Simulation summary

double perovskite Ba2MgWO6 (Fm-3m) by HSE06 → net magnetic moment 0.00 μB/formula unit
hexagonal Li3N (P6/mmm) by r²SCAN → magnetic moment 0.00 μB/formula unit